## Pb5Mg2Se2Te5 (space group R3m)
MACE-MPA-0 (machine-learned potential) results
conventional cell volume (hexagonal axes): 1315 Å³
number of atoms in the cell: 42
volume per atom: 31.32 Å³

## Hf3V4N8 (space group P63/mmc)
r²SCAN results
conventional cell volume (Z = 2): 306.9 Å³

## NaCuCoS2 (space group P3m1)
r²SCAN results
conventional cell volume (Z = 1): 86.00 Å³

## Hf4Ni4TlInSb2 (space group I-4)
r²SCAN results
conventional cell volume (24 atoms): 448.3 Å³